{"formula": "MgYCo3Cu", "sg": "R3m", "xc": "DFT-LDA", "remark": "another spin order may be lower", "total magnetic moment [μB per formula unit]": 3.03}
{"formula": "Be4BC2", "sg": "R-3m, rhombohedral", "xc": "r²SCAN", "total magnetic moment [μB per formula unit]": 0.00}
{"formula": "MgTa2Be3", "sg": "P63/mmc, hexagonal", "xc": "r²SCAN", "total magnetic moment [μB per formula unit]": 0.69}
{"formula": "K4MnNp3S8", "sg": "R-3m", "xc": "r2SCAN+rVV10", "total magnetic moment [μB per formula unit]": 6.00}
{"formula": "Ba4Eu4Zn3PtO15", "sg": "P63mc", "xc": "r²SCAN", "total magnetic moment [μB per formula unit]": 24.00}
{"formula": "cubic antiperovskite Na3HTe", "xc": "r²SCAN", "total magnetic moment [μB per formula unit]": 0.00}
{"formula": "Ni3Pd", "sg": "P63/mmc, hexagonal", "xc": "GGA-PBE", "total magnetic moment [μB per formula unit]": 2.33}
{"formula": "H2MnFeO4", "sg": "Pmc21, orthorhombic", "xc": "SCAN", "remark": "another spin order may be lower", "total magnetic moment [μB per formula unit]": 1.00}
{"formula": "Zr2Pb", "sg": "I4/mmm, tetragonal", "xc": "r²SCAN", "total magnetic moment [μB per formula unit]": 0.00}
{"formula": "Tl2PbMo2O8", "sg": "R-3m", "xc": "r2SCAN+rVV10", "total magnetic moment [μB per formula unit]": 0.00}
{"formula": "half-Heusler TiIrAs", "xc": "r2SCAN+rVV10", "total magnetic moment [μB per formula unit]": 0.00}
{"formula": "KTl2Ag3S3", "sg": "R-3c, rhombohedral", "xc": "r2SCAN+rVV10", "total magnetic moment [μB per formula unit]": 0.00}
{"formula": "Sr2UCu2S5", "sg": "C2/m, monoclinic", "xc": "HISS", "total magnetic moment [μB per formula unit]": 2.0}
{"formula": "CuPtSbS2", "sg": "Pnma, orthorhombic", "xc": "r2SCAN+rVV10", "total magnetic moment [μB per formula unit]": 0.00}
{"formula": "AgZn2AlTe4", "sg": "I-42m, tetragonal", "xc": "r2SCAN+rVV10", "total magnetic moment [μB per formula unit]": 0.00}
{"formula": "FeNi3Si2P10", "sg": "P-1, triclinic", "xc": "r²SCAN", "total magnetic moment [μB per formula unit]": 0.00}
{"formula": "YFeSc2O6", "sg": "P-1, triclinic", "xc": "r2SCAN+U", "total magnetic moment [μB per formula unit]": 0.00}
{"formula": "CsRbTc2Br6", "sg": "Fm-3m, cubic", "xc": "r²SCAN", "total magnetic moment [μB per formula unit]": 0.00}
{"formula": "Ca2YPt", "sg": "Cmcm, orthorhombic", "xc": "r²SCAN", "total magnetic moment [μB per formula unit]": 0.8}
{"formula": "Fe5Ge2", "sg": "R-3m, rhombohedral", "xc": "r²SCAN", "total magnetic moment [μB per formula unit]": 12.58}
{"formula": "Rb2CuNiF6", "sg": "Fm-3m, cubic", "xc": "PBE+U", "remark": "another spin order may be lower", "total magnetic moment [μB per formula unit]": 1.0}
{"formula": "Mn3CuN", "sg": "P-4m2, tetragonal", "xc": "r²SCAN", "total magnetic moment [μB per formula unit]": 0.00}
{"formula": "CsGeI3", "sg": "R3m, rhombohedral", "xc": "r2SCAN+rVV10", "total magnetic moment [μB per formula unit]": 0.00}
{"formula": "PdHg2Sn", "sg": "Cmce, orthorhombic", "xc": "r2SCAN+rVV10", "total magnetic moment [μB per formula unit]": 0.00}
{"formula": "RhVO4", "sg": "Cmmm", "xc": "GGA-PBE", "total magnetic moment [μB per formula unit]": 0.00}
{"formula": "Mg2WSe5", "sg": "Pnnm, orthorhombic", "xc": "r2SCAN+rVV10", "total magnetic moment [μB per formula unit]": 0.00}
{"formula": "NaScO2", "sg": "Cmme", "xc": "r2SCAN+rVV10", "total magnetic moment [μB per formula unit]": 0.00}
{"formula": "RbSnF3", "sg": "R3m", "xc": "r²SCAN", "total magnetic moment [μB per formula unit]": 0.00}
{"formula": "Tl2Sn2Po3", "sg": "R-3m", "xc": "vdW-DF-cx", "total magnetic moment [μB per formula unit]": 0.00}
{"formula": "V3Si", "sg": "P63/mmc, hexagonal", "xc": "r²SCAN", "total magnetic moment [μB per formula unit]": 1.06}
{"formula": "Hf6Co5", "sg": "Immm, orthorhombic", "xc": "r²SCAN", "total magnetic moment [μB per formula unit]": 3.25}
{"formula": "TiAg", "sg": "Pmma, orthorhombic", "xc": "AM05", "remark": "doubtful: the result may owe much to the strain of another method's geometry; another spin order may be lower", "total magnetic moment [μB per formula unit]": 0.84}